Calculated properties

SrGeN in P4/nmm, No. 129 by r2SCAN => cell volume V 111.6 Å³, number of formula units Z 2, volume per atom 18.60 Å³
SnSSe in Cm, No. 8 by PBE+D3(BJ) => volume of the conventional unit cell (6 atoms) 144.2 Å³, volume per atom 24.04 Å³
Ti4NbWAl6 in C2/m, No. 12 by HSE06 => unit cell volume 380.2 Å³, number of atoms in the cell 24
YLu2As3 in I4/mmm, No. 139 by r2SCAN => unit cell volume 282.8 Å³, number of atoms in the cell 12, volume per atom 23.56 Å³
Mo3N2 in R-3m by r2SCAN => conventional cell volume (hexagonal axes) 168.0 Å³, number of atoms in the cell 15, volume per atom 11.20 Å³
SiC3 in Pnma, No. 62 by r2SCAN => cell volume 262.2 Å³, number of formula units Z 4
MgCd2ZnTe2S2 in Cmm2, No. 35 by LDA => unit cell volume 425.7 Å³, number of formula units Z 2
LaSnBi in Cmcm, No. 63 by r2SCAN+rVV10 => volume of the unit cell 372.8 Å³, number of atoms in the cell 12
Mn5NiGa3 in C2/m by r2SCAN => cell volume V 499.0 Å³, number of formula units Z 4, volume per atom 13.86 Å³
TiPdZn2 in F-43m, No. 216 by r2SCAN => unit cell volume 231.8 Å³, number of atoms in the cell 16
Na2TiWO6 in P4/mmm, No. 123 by WC => unit cell volume (10 atoms) 115.6 Å³
SrYSe2F in P4/nmm, No. 129 by PET-OMat-S (machine-learned potential) => conventional cell volume (Z = 2) 247.2 Å³